DFT results

Crystal; Space group; Method; Remark; Result
TbIrSi3; I4mm; PBEsol; other calculations of this phase find no net moment; total magnetic moment per formula unit 5.77 μB
Mn4Fe2Si5Ge; Imm2; r2SCAN; another spin order may be lower; total magnetic moment 11.16 μB per formula unit
CoMoF6; R-3; MVS; not the ground state; total spin moment 4.95 μB/formula unit
Co2Ag2AlAs; P3m1; PBE; doubtful; total magnetic moment 0.38 μB per formula unit
DyCoAl2; Cmcm; r2SCAN; another spin order may be lower; total spin moment 5.16 μB per formula unit
B2 TiCo; -; r2SCAN; -; net magnetic moment 0.89 μB per formula unit
KEuPSe4; P21/m; r2SCAN; -; magnetic moment 6.98 μB/formula unit
Ru3Ge; P4/mmm; r2SCAN; -; magnetic moment 0.00 μB per formula unit
Ba4Ag3In; Pmm2; r2SCAN; -; magnetic moment 0.00 μB/formula unit
Mg8Ag4Cd; I4/mmm; r2SCAN; -; magnetic moment 0.00 μB/formula unit
Sc15W16SbN48; R3; r2SCANh; -; total spin moment per formula unit 0.00 μB
Ba2MgFe2B2P4O18; P1; r2SCAN+U; -; total magnetic moment 0.00 μB/formula unit
inverse spinel Mg2SnO4; Imma; r2SCAN; -; net moment 0.00 μB/formula unit
γ′-Ni3Al; Pm-3m; PBEsol+SOC; -; total spin moment 0.68 μB/formula unit
K2MnF5; P4/mmm; r2SCANh; not the ground state; total spin moment 4.0 μB per formula unit
Na3Ba7Pt2; Cmmm; r2SCAN; -; total magnetic moment 0.00 μB/formula unit
MnCuZn6; P4/mmm; optB88-vdW; -; net moment 2.91 μB/formula unit
Nd2Ti3O9; P-3c1; r2SCAN; 4f moments left out; magnetic moment per formula unit 0.00 μB
Ac3TaO7; Cmcm; r2SCAN+rVV10; -; magnetic moment per formula unit 0.00 μB
Rb3PuV2O8; P-3m1; r2SCAN; -; total spin moment per formula unit 5.00 μB
MnSb; P63/mmc; r2SCAN; -; net magnetic moment 3.34 μB per formula unit
Cu2InO4; I41/a; HSE06; other calculations of this phase find no net moment; magnetic moment 1.00 μB/formula unit
CaCuBi; P63/mmc; r2SCAN; -; total magnetic moment per formula unit 0.00 μB
Ba2BiAmO6; C2/m; r2SCAN; -; magnetic moment 0.00 μB per formula unit
IrAl4; Cmmm; r2SCAN; -; total spin moment 0.00 μB per formula unit
Ga2O3; Cc; r2SCAN+rVV10; -; total magnetic moment 0.00 μB/formula unit
YUO4; I41/amd; LDA (VWN); -; total magnetic moment 1.00 μB per formula unit
K3CuO3; P-1; r2SCAN+U; -; total magnetic moment 0.00 μB/formula unit
Rb2CdIn4As; P4/nmm; PBEsol; -; total spin moment 0.00 μB/formula unit
AlB2-type MgB2; P6/mmm; PBEsol; -; total spin moment per formula unit 0.00 μB
Li4Hg2O3; C2/m; r2SCAN; -; net magnetic moment 0.00 μB per formula unit
K3NaCaCl6; R-3c; r2SCAN; -; total magnetic moment per formula unit 0.00 μB